Computed values

- Cs4TeCl2 in P4/mmm: r²SCAN+rVV10 unit cell volume (Z = 1) 307.6 Å³
- SnPt6Nb in P4/mmm: optB88-vdW unit cell volume 132.0 Å³, number of atoms in the cell 8
- HgAg2GeTe4 in I-4: HISS unit cell volume (Z = 2) 512.0 Å³
- AlTl2In3Sb6 in C222: PBEsol unit cell volume 822.8 Å³, number of formula units Z 2, volume per atom 34.29 Å³
- NiAs-type CrSe: r2SCAN unit cell volume (Z = 2) 77.00 Å³
- ordered Sn0.5Ge0.5Te2 in P-42c: r2SCAN (remark: doubtful: it relaxed to a cell whose proportions differ from the given one's by over 8%) unit cell volume (12 atoms) 448.8 Å³
- Sc4Te7Se in Cm: PBEsol unit cell volume 603.7 Å³, number of formula units Z 2, volume per atom 25.15 Å³
- w-AlN: HSE06 unit cell volume (Z = 2) 41.48 Å³, volume per atom 10.37 Å³
- Al3ZnY3Si2 in P-62m: MS-PBEl unit cell volume 177.2 Å³, number of atoms in the cell 9, volume per atom 19.69 Å³
- Ga3BN4 in P-43m: TPSS unit cell volume 79.74 Å³, number of atoms in the cell 8
- ScYTe in P4/nmm: HSE06 unit cell volume (Z = 2) 149.3 Å³, volume per atom 24.88 Å³
- ZnCdCa2Se4 in R3m: r2SCAN unit cell volume (hexagonal axes) 727.1 Å³, number of atoms in the cell 24, volume per atom 30.29 Å³
- ScCdAsS in R3m: AM05 unit cell volume (hexagonal axes) 318.0 Å³, number of atoms in the cell 12
- W2MoHfSi4 in Pmmm: PBEsol unit cell volume 118.8 Å³, number of formula units Z 1, volume per atom 14.84 Å³
- PtZrGe in F-43m: LDA unit cell volume (12 atoms) 225.0 Å³
- Zn4La in Cmcm: r2SCAN unit cell volume 382.2 Å³, number of atoms in the cell 20, volume per atom 19.11 Å³
- WGeSi in Cmmm: PET-OMat-S (machine-learned potential) unit cell volume (Z = 4) 174.3 Å³
- AuBaH3 in R3m: LDA unit cell volume (hexagonal axes) 220.7 Å³, number of atoms in the cell 15, volume per atom 14.71 Å³
- ScLaN2 in P6_3/mmc: HSE06 unit cell volume (8 atoms) 113.8 Å³
- Zn2NaGe2 in I4/mmm: LDA unit cell volume 178.7 Å³, number of formula units Z 2
- TlSbF6 in R-3m: HSE06 unit cell volume (hexagonal axes, Z = 3) 440.2 Å³
- ordered CdS0.25Se0.75 in Pmm2: LDA unit cell volume (8 atoms) 211.7 Å³
- Hf4Sn2Bi3Sb3 in Fmm2: HSE03 unit cell volume (Z = 4) 1193 Å³
- PtRa4Se3 in P4/mmm: r²SCAN+rVV10 unit cell volume 305.0 Å³, number of formula units Z 1